Simulation summary

1. Sn₅Si₇ (space group P3m1): GFN1-xTB (tight binding) cell volume V 313.2 Å³, number of atoms in the cell 12
2. Pa₃Sb₄ (space group I4̄3d): DFT-r2SCAN cell volume V (28 atoms) 780.6 Å³